| Crystal | Symmetry | Case | Method | Result |
|---|---|---|---|---|
| tetragonal CeSi (cerium monosilicide) | I4_1/amd | - | DFT-r2SCAN | formation energy -0.73 eV atom⁻¹ |
| orthorhombic PdZnLi2F8 | Cmmm | - | r2SCAN+SOC | spin splitting ΔE_VB 0.00 meV; spin-splitting parameter α of the valence band 0.00 eV Å; magnitude of the conduction-band spin splitting 0.00 meV; conduction-band spin-splitting coefficient α 0.00 eV Å |
| ScAlCO | P63mc | (11-20) surface, ending in ScAlCO over ScAlCO, from the bulk band edges | DFT-HSE06 | surface electron affinity 2.39 eV |
| chalcopyrite CuBS2 (101) on monoclinic BiVO4 (010) | - | - | r2SCAN+rVV10 | interfacial work of separation 0.766 J m⁻²; d_min (film–substrate) 1.92 angstrom; interfacial dipole shift -0.156 eV |
| SrAgF4 | I4/mcm | - | DFT-HSE06 | maximum absolute site-projected moment within Ag spheres 0.62 μB |
| orthorhombic Ni4ThDy | Pmmm | - | DFT-r2SCAN | rigidity modulus 17.4 GPa; tensile modulus 49.9 GPa |
| monoclinic C4H10Cl2N10Zn | C2/c | - | r2SCAN+rVV10 | CBM effective mass 19.00 m0 |
| Sc2Mg3Hf2 | Cmmm | - | DFT-r2SCAN | Drude plasma frequency 2.72 eV; r.m.s. Fermi speed 2.69 ×10⁵ m/s; ρλ 20.4 ×10⁻¹⁶ Ω m²; smallest intraband plasma frequency 1.99 eV; maximum Drude plasma frequency 3.03 eV; product of bulk resistivity and mean free path (ρ_0λ) along the optimal axis 16.9 ×10⁻¹⁶ Ω m² |